Computed values

According to r2SCAN+rVV10, AsP2Sb [Cm, monoclinic] has a mean force-constant self-term for Sb of 133 N/m, a mean force-constant self-term for As of 129 N/m and a mean force-constant self-term for P of 160 N/m.
At the DFT (r2SCAN) level, CaIn2Sc [Fm-3m, cubic] shows an interband part of Im ε(ω) at a photon energy of 0.5 eV of 23, an interband part of Im ε(ω) at a photon energy of 0.75 eV of 17, an interband part of Im ε(ω) at a photon energy of 1 eV of 22, an interband part of Im ε(ω) at a photon energy of 1.25 eV of 22, an interband part of Im ε(ω) at a photon energy of 1.5 eV of 17 and an interband part of Im ε(ω) at a photon energy of 2 eV of 23.